According to EV93, AgF₃Li₂ (space group P3̄m1) (at 6 GPa) has an onset of strong absorption (10 per μm) of 4.267 eV, a reflectance at 589 nm of 7.416 %, a refractive index at 589 nm of 1.748, an extinction coefficient at 589 nm of 0.000, a refractive index at 193 nm of 1.600 and an extinction coefficient at 193 nm of 0.736.